1. Mo$_2$VC$_2$ (space group R$\bar{3}$m): DFT (r2SCAN) cell volume V (hexagonal axes) 165.4 Å³, number of atoms in the cell 15
2. WMoN$_2$ (space group P3m1): MS-PBEl cell volume V 46.86 Å³, number of formula units Z 1
3. V$_4$SnN$_2$O (space group P$\bar{6}$m2): DFT (r2SCAN) cell volume V 89.05 Å³, number of atoms in the cell 8
4. KNaAsH (space group P3m1): DFT (PBEsol) cell volume V (Z = 1) 95.59 Å³, volume per atom 23.90 Å³